First-principles data

| Formula | Symmetry | System | Method | Remark | Result |
|---|---|---|---|---|---|
| La2PdN | Cmcm | - | DFT-r2SCAN | - | plasma frequency ω_p 3.53 eV; square root of the mean-square Fermi velocity 4.53 ×10⁵ m/s; interconnect figure of merit ρλ 19.1 ×10⁻¹⁶ Ω m²; lowest plasma frequency ω_p 1.77 eV; ω_p,max 4.55 eV; ρλ along the most favorable axis 12.1 ×10⁻¹⁶ Ω m² |
| orthorhombic Sn2ZrHf5Ge | No. 38 | -2.4% uniaxial strain along [010] | DFT-r2SCAN | - | maximum first-shell bond length around zirconium 3.394 angstrom; avg. transverse strain ε_T 0.779 % |
| trigonal WTaC | No. 156 | - | DFT-r2SCAN | - | ε_2^inter(0.5 eV) 14; ε_2^inter(0.75 eV) 17; ε_2^inter(1 eV) 28; ε_2^inter(1.25 eV) 30; ε_2^inter(1.5 eV) 32; ε_2^inter(2 eV) 21 |
| Au(111) contact to single-layer WSi2N4 | - | - | r²SCAN+rVV10 | - | unrelaxed W_sep 0.490 J m⁻²; interlayer spacing at the contact 3.18 angstrom; WF of the contact 5.31 eV; vacuum level (VL) shift due to the added sheet -1.01 eV |
| monoclinic V2BaO6 | No. 14 | - | DFT-r2SCAN | - | electron effective mass m_n* (density of states) 5.3 m_0; N_c at 300 K 3.1e+20 cm⁻³; spacing of the two lowest CBs 0.00 eV; effective mass of a hole (m*_h) 2.2 m_0; effective hole mass for density of states calculations 4.7 m_0; N_v at 300 K 2.5e+20 cm⁻³ |
| monoclinic ordered Pt2Ge0.2Si0.8 | No. 12 | copper substitutional on platinum (Cu_Pt) (next to 1 Ge, 6 Pt and 3 Si), 10% Cu | DFT-HSE06 | - | density of states N(E) averaged over approximately E_F ± 0.4 eV 0.218 states/eV per atom |
| triclinic C18H16Cl2N4O2S2 | No. 2 | - | r²SCAN+rVV10 | - | elastic modulus c44 14.3 GPa; elastic modulus c55 6.4 GPa; elastic modulus c66 9.3 GPa; elastic modulus c14 -3.8 GPa; elastic modulus c15 -1.0 GPa; elastic modulus c16 -0.1 GPa |
| Li2CaI4 | C2/m | - | DFT-PBEsol | - | speed of sound (shear waves, polycrystal) 1.168 km/s; Debye temperature (elastic) 118.8 K |
| orthorhombic PtPd3Ta4 | No. 42 | - | DFT-PBEsol | - | formation energy -0.38 eV/atom |
| trigonal ordered In0.5Al0.5Te | No. 156 | - | optB86b-vdW | - | magnetic moment per atom 0.00 μB per atom |
| monoclinic Au3AgRb2I8 | No. 15 | - | r²SCAN+rVV10 | - | band-gap shift per unit pressure -94.3 meV/GPa; calculated volume deformation potential of the band gap a_V 1.54 eV; bulk modulus 16.3 GPa |
| NaCl-type BiLu | - | - | r²SCAN+rVV10 | - | reflectivity (450 nm) 42 %; reflectivity (550 nm) 43 %; reflectivity (633 nm) 43 %; reflectivity (650 nm) 43 % |
| bixbyite In2O3 | - | fluorine-vacancy pair (F_i–Vac_In) | DFT-HSE06 | v_In–F_i(-2) can rearrange into a lower defect; the host may rearrange around v_In–F_i(-2); v_In–F_i can rearrange into a lower defect | metastable transition level ε(-1/-2) measured from the VBM 1.76 eV; metastable transition level ε(-1/-2) measured down from the CBM 0.84 eV |
| monoclinic BiCoAs | No. 14 | - | DFT-r2SCAN | - | elastic modulus c46 -22.8 GPa |
| Ti2Ta8O | C2/m | - | DFT-r2SCAN | - | elastic shear modulus 62 GPa; elastic modulus 167 GPa |
| antiperovskite Na3OCl | - | (110) surface, terminated by a half-occupied layer of Na, with NaOCl beneath, from the bulk band edges | DFT-HSE06 | - | E_vac − E_VBM 3.81 eV |